Simulation summary

r2SCAN+U run on KBa2PuO6 in P21/c finished: E_hull = 0.0 meV atom⁻¹, theoretical density = 6.14 g cm⁻³
r2SCAN+rVV10 run on Bi3K3S8U in R-3m finished: E_hull = 9 meV atom⁻¹, crystal binding energy relative to isolated atoms = 3.85 eV/atom, theoretical density = 4.82 g cm⁻³, formation energy with SOC = -1.040 eV/atom
r2SCAN+rVV10 run on Br6InPa in C2/m finished: E_hull = 32 meV atom⁻¹, crystal binding energy relative to isolated atoms = 3.67 eV/atom, theoretical density = 4.68 g cm⁻³, formation energy with SOC = -1.380 eV/atom
r2SCAN run on Ba2Lu2O5 in P4/mmm finished: E_hull = 68 meV atom⁻¹, crystal binding energy relative to isolated atoms = 6.33 eV/atom, theoretical density = 7.57 g cm⁻³
r2SCAN+rVV10 run on C4H5ON2Br in P-1 finished: E_hull = 396 meV atom⁻¹, crystal binding energy relative to isolated atoms = 4.44 eV/atom, theoretical density = 2.12 g cm⁻³
r2SCAN+rVV10 run on Ag4Cl5Li in P3m1 finished: E_hull = 80 meV atom⁻¹, crystal binding energy relative to isolated atoms = 2.97 eV/atom, theoretical density = 4.20 g cm⁻³
r2SCAN+rVV10 run on KHgSnBr5 in C2/c finished: E_hull = 79 meV atom⁻¹, crystal binding energy relative to isolated atoms = 2.53 eV/atom, theoretical density = 4.41 g cm⁻³, formation energy with SOC = -0.961 eV/atom
r2SCAN run on CaO6Rh2Ru in R3 finished: E_hull = 107 meV atom⁻¹, crystal binding energy relative to isolated atoms = 5.05 eV/atom, theoretical density = 6.47 g cm⁻³
r2SCAN run on Cd2F6LiNa in R3 finished: E_hull = 45 meV atom⁻¹, crystal binding energy relative to isolated atoms = 3.68 eV/atom, theoretical density = 4.72 g cm⁻³
r2SCAN run on SrTcTeO6 in P312 finished: E_hull = 2 meV atom⁻¹, crystal binding energy relative to isolated atoms = 4.94 eV/atom, theoretical density = 5.29 g cm⁻³, formation energy with SOC = -1.889 eV/atom
r2SCAN+rVV10 run on Eu2SI2 in R-3m finished: E_hull = 44 meV atom⁻¹, crystal binding energy relative to isolated atoms = 4.22 eV/atom, theoretical density = 5.67 g cm⁻³, formation energy with SOC = -2.056 eV/atom
r2SCAN run on BaNdS6Sn2 in Pmc21 (remark: 4f levels left out) finished: E_hull = 0.0 meV atom⁻¹, theoretical density = 4.83 g cm⁻³, formation energy with SOC = -1.392 eV/atom [experiment: density = 5.036 g/cm³ (orthorhombic, single crystal, calculated from X-ray cell)]
r2SCAN+rVV10 run on BF4Hg in C2/m finished: E_hull = 0.0 meV atom⁻¹, crystal binding energy relative to isolated atoms = 4.32 eV/atom, theoretical density = 5.82 g cm⁻³, formation energy with SOC = -2.545 eV/atom
r2SCAN+U run on Ni5(Se2O5)2(HSeO3)2Cl4 in C2/c finished: E_hull = 0.0 meV atom⁻¹, theoretical density = 3.75 g cm⁻³
r2SCAN run on Cs2CuO8Se2 in P-1 finished: E_hull = 0.0 meV atom⁻¹, crystal binding energy relative to isolated atoms = 3.72 eV/atom, theoretical density = 3.71 g cm⁻³
r2SCAN run on AgCd2GaS4 in I-42m finished: E_hull = 1 meV atom⁻¹, crystal binding energy relative to isolated atoms = 3.18 eV/atom, theoretical density = 4.70 g cm⁻³ [experiment: AgCd2GaS4 (orthorhombic, Pmn21): density = 4.726 g/cm³ (X-ray density)]
r2SCAN+U run on F6FrGaNi in Imma finished: E_hull = 0.0 meV atom⁻¹, theoretical density = 5.64 g cm⁻³, formation energy with SOC = -2.810 eV/atom
r2SCAN+rVV10 run on MgSrTe2 in R-3m finished: E_hull = 57 meV atom⁻¹, crystal binding energy relative to isolated atoms = 3.67 eV/atom, theoretical density = 4.88 g cm⁻³, formation energy with SOC = -1.470 eV/atom
r2SCAN+rVV10 run on NbPo4Rb3 in I-43m finished: E_hull = 31 meV atom⁻¹, crystal binding energy relative to isolated atoms = 3.10 eV/atom, theoretical density = 5.63 g cm⁻³, formation energy with SOC = -0.640 eV/atom
r2SCAN+rVV10 run on ordered Hg0.5Zn0.5Te in Pna21 finished: E_hull = 8 meV atom⁻¹, crystal binding energy relative to isolated atoms = 2.20 eV/atom, theoretical density = 6.94 g cm⁻³, formation energy with SOC = -0.343 eV/atom
r2SCAN+rVV10 run on Na2BaSiS4 in I-42m finished: E_hull = 14 meV atom⁻¹, crystal binding energy relative to isolated atoms = 4.24 eV/atom, theoretical density = 2.91 g cm⁻³
r2SCAN+rVV10 run on Br4Cl2Zr3 in P3m1 finished: E_hull = 15 meV atom⁻¹, crystal binding energy relative to isolated atoms = 4.62 eV/atom, theoretical density = 5.04 g cm⁻³
r2SCAN run on AlBaNbO5 in C2/c finished: E_hull = 56 meV atom⁻¹, crystal binding energy relative to isolated atoms = 6.45 eV/atom, theoretical density = 4.96 g cm⁻³
r2SCAN+U run on double perovskite CaFeO6Ti2 finished: E_hull = 11 meV atom⁻¹, theoretical density = 4.49 g cm⁻³